formula & symmetry & method & remark & result \\
\hline
Ti$_{2}$TeS$_{2}$ & P2$_{1}$/m & r2SCAN & - & solar absorptance α$_{s}$ (opaque) 55 %; daylight transmittance of a 10 nm film 41 %; energy width ΔE of the hyperbolic window 0.00 eV; average interband ε₂ between 800 and 2500 nm 29 \\
Zn2Ni3O8 & C2/m & r²SCAN+U & - & formation energy per atom -1.04 eV per atom \\
NiMnTeS & R3m & r²SCAN+rVV10 & - & V/N 20.6 Å³/atom \\
Na$_{4}$LiNp$_{3}$N$_{8}$ & R$\bar{3}$m & HSE06 & - & calculated E$_{g}$ 1.86 eV \\
NiRh$_{2}$Se$_{4}$ & C2/m & PBEsol+DMFT at 600 K with a fixed double counting, paramagnetic & - & DMFT-calculated electronic gap of the paramagnet 0.0 eV; m*/m$_{band}$ (DMFT) 1.60; Sommerfeld parameter γ per f.u. in dynamical mean-field theory (DMFT) 16.2 mJ/(mol K²); highest DMFT-calculated instantaneous local moment along the quantization axis 1.20 Bohr magnetons; DMFT long-time local moment along one axis in the paramagnetic state, maximum over sites 0.39 Bohr magnetons \\
AgAu$_{4}$ & I4/m & r2SCAN & - & average interband ε₂ between 800 and 2500 nm 17 \\
Ho$_{3}$GaO$_{6}$ & Cmc2$_{1}$ & r2SCAN & - & static dielectric constant ε$_{0}$ 13.2 \\
amorphous Al68Y32 oxide & - & r²SCAN+rVV10 & a learned potential made the glass; this method failed its lab check; its conductivities tend to be low & k$_{AF}$ (T = 100 K) 0.465 W/(m·K); k$_{AF}$ (T = 150 K) 0.686 W/(m·K); k$_{AF}$ (T = 200 K) 0.852 W/(m·K); k$_{AF}$ (T = 250 K) 0.974 W/(m·K); k$_{AF}$ (T = 400 K) 1.18 W/(m·K); k$_{AF}$ (T = 500 K) 1.24 W/(m·K) \\
BaMgAl & I4/mmm & r2SCAN & - & lattice parameter along the a axis 4.870 Å; unit-cell parameter c 16.21 Å; volumetric mass density 3.259 g/cm³; mean nearest-neighbour (NN) spacing 3.147 Å; minimum first-shell distance around Ba 3.668 Å; maximum first-shell bond length around barium 4.242 Å \\
ordered Mg$_{0.25}$Cd$_{0.25}$Zn$_{0.5}$Se & I$\bar{4}$2m & r²SCAN and r²SCAN+rVV10 & - & largest component of the Pockels tensor 2.60 pm/V; max. electro-optic FOM (n³r) 36.0 pm/V; maximum electro-optic figure of merit n³r/ε (ε along the field) 4.12 pm/V \\
Cu3P2Se8 & P-3m1 & r²SCAN+rVV10 & - & total magnetic moment per atom 0.00 Bohr magnetons per atom \\
Pd5ZnS & P4/mmm & r2SCAN & - & total magnetic moment per atom 0.00 Bohr magnetons per atom \\